{"compound": "intermetallic Ag2Au9Sn", "space_group": "P4/mmm", "method": "r²SCAN", "average volume per atom [Å^3/atom]": 18}
{"compound": "SrHgCl6", "space_group": "P-1", "method": "r2SCAN+rVV10 shifted to the HSE06 gap", "static refractive index n(0)": 2.00, "electronic contribution to the dielectric constant": 3.99, "refractive index n (λ = 589 nm)": 2.13, "birefringence Δn at long wavelengths": 0.740, "birefringence at a wavelength of 589 nm": 0.996, "direct absorption onset at α = 1 μm⁻¹ [eV]": 3.24}
{"compound": "Ba6AsS4", "space_group": "Cmcm", "method": "HSE", "calculated bandgap energy [eV]": 0.0}
{"compound": "BaPbHf2O6", "space_group": "Pmm2", "method": "MACE-MPA-0 (machine-learned potential)", "average volume per atom [Å^3/atom]": 15}